Calculated properties

DFT (r2SCAN) run on Co3Ir5 (C2/c), dilute Na solute finished: E_sol(Na) = 1.86 eV, heat of solution of sodium at its solubility limit = 1.86 eV, misfit volume of Na = 1.4 Å^3